compound  symmetry  functional  conduction-band Fröhlich electron–phonon coupling constant  Eb (electron polaron) [meV]  electron effective mass including polaronic renormalisation [mₑ]  Fröhlich α (holes)  binding energy E_pol of a hole polaron [meV]  hole effective mass including the polaron correction [mₑ]
Sn2O(CN2)  No. 56  r2SCAN meta-GGA  2.08  77  0.71  2.39  89  1.0